Computed values

Compound	Space group	Method	Result
half-Heusler HfNiSi	-	PBE	conventional cell volume 194.6 Å³; number of atoms in the cell 12
Mg3Sc4	Fmmm	PET-MAD-S 1.6 (machine-learned potential)	cell volume 673.9 Å³; number of formula units Z 4; volume per atom 24.07 Å³
AuAg$_2$S$_2$	I4/mmm, tetragonal	rev-vdW-DF2	unit cell volume (Z = 2) 204.2 Å³
SrCd$_2$S$_3$	Cmmm, orthorhombic	PET-MAD-S 1.6 (machine-learned potential)	cell volume 309.1 Å³; number of formula units Z 2; volume per atom 25.76 Å³
LaIr$_2$	Fd-3m, cubic	PBEsol	unit-cell volume (Z = 8) 445.7 Å³
Ca$_2$ScS$_3$	P-3m1, trigonal	r2SCAN	unit cell volume (6 atoms) 125.5 Å³
ScRe2C2	P-3m1	r2SCAN	unit cell volume 57.45 Å³; number of formula units Z 1
RbAlPH	P6$_3$mc, hexagonal	PET-OMAD-S (machine-learned potential)	conventional cell volume (Z = 2) 170.0 Å³